{"formula": "ZnCrTiS4", "sg": "Imma", "case": "at 600 K", "xc": "r²SCAN", "cubic forces at classical thermal displacements percent of harmonic": 26, "four phonon percent of heat carrying phonons scattering": 13, "tunnelling percent of conductivity": 6}
{"formula": "KNaTiO3", "sg": "C2/c", "case": "at 600 K", "xc": "r²SCAN", "cubic forces at classical thermal displacements percent of harmonic": 24, "four phonon percent of heat carrying phonons scattering": 25, "tunnelling percent of conductivity": 25}
{"formula": "Co2(TeO3)F2", "sg": "Pnma", "case": "at 300 K", "xc": "r²SCAN+U", "cubic forces at classical thermal displacements percent of harmonic": 17, "four phonon percent of heat carrying phonons scattering": 5, "tunnelling percent of conductivity": 11}
{"formula": "TlEuMo2O8", "sg": "P4/nnc", "case": "at 300 K", "xc": "r²SCAN", "cubic forces at classical thermal displacements percent of harmonic": 15, "four phonon percent of heat carrying phonons scattering": 16, "tunnelling percent of conductivity": 31}
{"formula": "TlSmSe2", "sg": "R-3m", "case": "at 300 K", "xc": "r²SCAN+rVV10", "cubic forces at classical thermal displacements percent of harmonic": 21, "four phonon percent of heat carrying phonons scattering": 20, "tunnelling percent of conductivity": 4}
{"formula": "Mo2Ga2C", "sg": "P63/mmc", "case": "at 300 K", "xc": "r²SCAN", "cubic forces at classical thermal displacements percent of harmonic": 16, "four phonon percent of heat carrying phonons scattering": 10, "tunnelling percent of conductivity": 1}
{"formula": "RhNbO4", "sg": "P2/c", "case": "at 600 K", "xc": "r²SCAN", "cubic forces at classical thermal displacements percent of harmonic": 20, "four phonon percent of heat carrying phonons scattering": 9, "tunnelling percent of conductivity": 10}
{"formula": "Rb2ThF6", "sg": "P-62m", "case": "at 300 K", "xc": "r²SCAN", "cubic forces at classical thermal displacements percent of harmonic": 20, "four phonon percent of heat carrying phonons scattering": 15, "tunnelling percent of conductivity": 11}